First-principles data

| Compound | Symmetry | System | Theory | Result |
|---|---|---|---|---|
| β-Li$_3$TaO$_4$ | C2/c | - | r2SCAN | percentage change in lattice constant a for a volume change of 1% 0.37; relative change in lattice constant b (%) for a volume expansion of 1% 0.37; relative change in cell parameter c (%) for a relative volume change of 1% 0.25 |
| Sr$_2$In$_2$O$_5$ (strontium indium oxide) | C2/m | $\mathrm{O_{i}}$ defect | r²SCAN with HSE06 band edges | zero-phonon line for hole capture in charge state -1 2.08 eV |